CeRe2SiC (Cmcm) by PBEsol => average mixing strength of the 4f states from the Fermi energy down to 3 eV below it 132 meV